Simulation summary

| formula | space group | functional | result |
|---|---|---|---|
| Mg5Rh2 | P63/mmc | r2SCAN | volume of the unit cell (Z = 4) 506.5 Å³ |
| orthorhombic manganese chloride | Pnnm | r2SCAN+U+rVV10 | unit cell volume (6 atoms) 132.2 Å³; volume per atom 22.04 Å³ |
| cubic Ge15 O48 Ru1 Sr16 | Fm-3m | r2SCANh | unit cell volume 3510 Å³; number of formula units Z 4; volume per atom 10.97 Å³ |
| delafossite AgScO2 | - | r2SCAN | volume of the conventional unit cell (hexagonal axes) 165.2 Å³; number of formula units Z 3; volume per atom 13.77 Å³ |
| tetragonal F4 Fr2 Mn1 | I4/mmm | r2SCAN+U | unit cell volume (Z = 2) 290.9 Å³; volume per atom 20.78 Å³ |
| Mg4HgPbSe4Te2 | Cm | SevenNet-0 (machine-learned potential) | volume of the conventional unit cell (Z = 2) 756.3 Å³ |
| orthorhombic As1 Li7 Te2 | Cmcm | r2SCAN+rVV10 | unit cell volume 764.4 Å³; number of atoms in the cell 40; volume per atom 19.11 Å³ |
| orthorhombic Ag1 Rh2 Zn3 | Cmmm | PET-MAD-S 1.6 (machine-learned potential) | cell volume V 166.1 Å³; number of atoms in the cell 12; volume per atom 13.84 Å³ |
| monoclinic Bi3 Sb1 Te6 | Cm | rVV10 | unit cell volume 728.4 Å³; number of formula units Z 2 |
| Ge11Si | P3m1 | SevenNet-0 (machine-learned potential) | conventional cell volume (Z = 1) 281.1 Å³; volume per atom 23.42 Å³ |
| spinel zinc chromite | - | r2SCAN | unit cell volume 575.1 Å³; number of atoms in the cell 56 |
| rhombohedral Au1 Pd3 Te6 | R3 | r2SCAN+rVV10 | volume of the conventional unit cell (hexagonal axes, Z = 3) 758.1 Å³ |
| tetragonal rubidium calcium fluoride | I4/mcm | r2SCAN0 | unit-cell volume (20 atoms) 346.6 Å³ |
| tetragonal As1 P1 Zn3 | I41/acd | r2SCAN+rVV10 | unit-cell volume 3038 Å³; number of atoms in the cell 160 |
| orthorhombic Ca1 Mo1 O3 | Pnma | r2SCAN+U | unit cell volume 240.4 Å³; number of atoms in the cell 20; volume per atom 12.02 Å³ |
| monoclinic Hf1 S8 Ti1 Zr2 | Pm | PET-MAD-S 1.6+D3(BJ) (machine-learned potential) | cell volume 260.5 Å³; number of formula units Z 1; volume per atom 21.71 Å³ |
| hexagonal As1 Br4 Cl1 Mg4 | P-6 | r2SCAN | conventional cell volume 275.9 Å³; number of atoms in the cell 10; volume per atom 27.59 Å³ |
| Ti5Fe4Cu | P4/mmm | r2SCAN | unit cell volume 133.2 Å³; number of formula units Z 1; volume per atom 13.32 Å³ |
| tetragonal Cu1 O4 Ra2 Sc1 | P4/mmm | r2SCAN | unit cell volume 141.0 Å³; number of formula units Z 1; volume per atom 17.62 Å³ |
| orthorhombic Pt3 Ta1 | Pmmn | r2SCAN | unit cell volume (8 atoms) 124.7 Å³ |
| AlB2-type zirconium diboride | P6/mmm | PBE | unit-cell volume (3 atoms) 30.87 Å³; volume per atom 10.29 Å³ |
| cubic B1 Hf3 In1 | Pm-3m | PBEsol | unit-cell volume (Z = 1) 94.41 Å³ |
| monoclinic Cu1 In2 Sn1 | P21/m | PET-MAD-S 1.6 (machine-learned potential) | conventional cell volume (8 atoms) 177.9 Å³ |
| niccolite (nickel arsenide) | - | r2SCAN | cell volume V (Z = 2) 56.38 Å³ |
| ferruccite (sodium fluoroborate) | Cmcm | r2SCANh | cell volume V 277.7 Å³; number of formula units Z 4 |
| trigonal ordered Cd0.5Zn0.5S | P-3m1 | PW91 | unit cell volume 75.92 Å³; number of atoms in the cell 4; volume per atom 18.98 Å³ |
| wurtz-stannite copper zinc silicon sulfide | - | PBEsol | cell volume 281.2 Å³; number of atoms in the cell 16 |
| trigonal Ce1 Hf2 O6 | P-31m | r2SCAN | unit cell volume 122.4 Å³; number of formula units Z 1 |
| tetragonal Be1 Te2 Zn1 | I-42d | r2SCAN+rVV10 | cell volume V (16 atoms) 401.1 Å³; volume per atom 25.07 Å³ |
| rhombohedral Bi1 In1 Se2 Te1 | R3m | HSE06+D3 | unit cell volume (hexagonal axes) 404.4 Å³; number of formula units Z 3 |
| Zr3GeAs | Cmcm | vdW-DF2 | unit cell volume 458.8 Å³; number of atoms in the cell 20 |
| monoclinic Cu2 K4 S1 Te2 | C2/c | r2SCANh | volume of the unit cell 1259 Å³; number of atoms in the cell 36 |